First-principles data

| Crystal | Space group | Method | Remark | Result |
|---|---|---|---|---|
| La5CoAg2 | Pbam | r2SCAN | - | dNN(La–Co) 2.65 Å; dNN(La–Ag) 3.11 Å |
| a-HfSiOxNy (Hf:Si = 65:35, O:N = 50:50) | - | r2SCAN+rVV10 | a learned potential made the glass | Cahill-Pohl lower limit to the thermal conductivity at 300 K 0.98 W/(m K); Cahill minimum lattice thermal conductivity κ_min at high temperature 1.1 W/(m K); longitudinal sound speed cL 5.19 km s⁻¹; transverse speed of sound 2.74 km s⁻¹ |